Simulation summary

trigonal Mg6SeSTe4 (No. 143) was studied in r2SCAN, where its unit cell volume (12 atoms) equals 363.4 Å³. SrTaIr2Al (I-4m2) was studied in LAK, where its unit cell volume equals 206.5 Å³, its number of atoms in the cell equals 10 and its volume per atom equals 20.65 Å³. monoclinic CaMoFe (No. 11) was studied in r2SCAN, where its unit cell volume (Z = 4) equals 244.6 Å³ and its volume per atom equals 20.38 Å³. SrAgPt2Sn (I-4m2) was studied in GAM, where its unit cell volume equals 237.6 Å³, its number of formula units Z equals 2 and its volume per atom equals 23.76 Å³.